DFT results

SrZr₃CS₅ in P2₁/c, No. 14 / r²SCAN / unit cell volume (40 atoms) 825.6 Å³ / volume per atom 20.64 Å³